First-principles data

When TaCsB₂O₆ in Cm, monoclinic is calculated with HSE, the calculated minimum direct band gap is 5.29 eV.